Calculated properties

DFT-r2SCAN gives MgTaNbO6 (P21212) a hole Fröhlich coupling constant of 5.24, an E_bind of the hole polaron of 450 meV and an effective LO phonon energy ħω_LO of 79 meV. r²SCAN+rVV10 and r²SCAN gives SnGe₂F₈ (C2/m, No. 12) a hole Fröhlich coupling constant of 8.27 and an effective LO phonon energy ħω_LO of 42 meV. r²SCAN+rVV10 and r²SCAN gives BaSr2CaS4 (P2/m) a hole Fröhlich coupling constant of 2.62, an E_bind of the hole polaron of 95 meV, a polaron effective mass m_p* (holes) of 1.4 m₀ and an effective LO phonon energy ħω_LO of 35 meV. r²SCAN+rVV10 and r²SCAN gives defect chalcopyrite CdAl₂Te₄ a hole Fröhlich coupling constant of 0.659, an E_bind of the hole polaron of 17 meV, a polaron effective mass m_p* (holes) of 0.70 m₀ and an effective LO phonon energy ħω_LO of 26 meV.